Simulation summary

We ran DFT (PBEsol) on Sc₂AlO₃(BO₃) in C2/m, monoclinic and found that its unit cell volume (Z = 4) is 432.0 Å³. We ran hybrid DFT (HSE06) on KLaTi₂O₆ in I-42m, tetragonal and found that its unit cell volume (Z = 2) is 235.0 Å³ and its volume per atom is 11.75 Å³. We ran MACE-MPA-0+D3(BJ) (machine-learned potential) on Na₃SbO₄ in P2/c, monoclinic and found that its cell volume (16 atoms) is 195.7 Å³ and its volume per atom is 12.23 Å³. We ran PET-OMat-S (machine-learned potential) on V₅Se₂S₂ in C2/m, monoclinic and found that its unit cell volume is 271.0 Å³ and its number of formula units Z is 2. When AgGaSn in I4mm, tetragonal is calculated with DFT (PBEsol), the conventional cell volume (Z = 2) is 119.8 Å³. We ran DFT (r2SCAN) on CaCu₄Zn in F-43m, cubic and found that its volume of the conventional unit cell is 350.6 Å³, its number of atoms in the cell is 24 and its volume per atom is 14.61 Å³. We ran r2SCAN+rVV10 on Ba5H4S2 in R-3m and found that its unit cell volume (hexagonal axes) is 928.6 Å³, its number of atoms in the cell is 33 and its volume per atom is 28.14 Å³. We ran DFT (PBE) on NbGeO₄ in P2/c, monoclinic and found that its unit-cell volume is 130.8 Å³ and its number of atoms in the cell is 12. When Ti4VPd3 in P4/mmm is calculated with HISS, the unit cell volume is 121.4 Å³, the number of formula units Z is 1 and the volume per atom is 15.18 Å³. When Lu₄ZrSn₃O₁₄ in R-3m, rhombohedral is calculated with hybrid DFT (HSE06), the unit cell volume (hexagonal axes, Z = 3) is 830.4 Å³. We ran DFT (r2SCAN) on V3SnSb2 in P21/m and found that its volume of the unit cell (12 atoms) is 253.3 Å³. We ran r2SCAN+rVV10 on FrCdAs in P4/nmm, tetragonal and found that its volume of the conventional unit cell (Z = 2) is 192.7 Å³. When HfTaGe in P4/nmm, tetragonal is calculated with DFT (PBE), the unit cell volume (Z = 2) is 111.1 Å³. When LuSc₃Ga₂Al₂O₁₂ in R3, rhombohedral is calculated with DFT (PBE), the volume of the unit cell (hexagonal axes, 60 atoms) is 640.8 Å³ and the volume per atom is 10.68 Å³. When BaSrTi₂O₆ in P4/mmm, tetragonal is calculated with DFT (PBE), the conventional cell volume is 125.9 Å³ and the number of atoms in the cell is 10. We ran DFT (r2SCAN) on CaNiAl in Pbcm, orthorhombic and found that its volume of the unit cell (Z = 4) is 228.5 Å³.